Q: What does r2SCAN+rVV10 give for GdTeCl [P4/nmm, no. 129]?
A: The theoretical least direct gap is 0.88 eV and the theoretical band gap with spin-orbit coupling is 0.61 eV.